First-principles data

Formula & Symmetry & Method & Remark & Resistivity from phonons at 300 K (along c) [μΩ cm] \\
\hline
Ti$_{2}$W$_{3}$C$_{2}$N$_{3}$ & No. 187 & r²SCAN & doubtful & 491.0 \\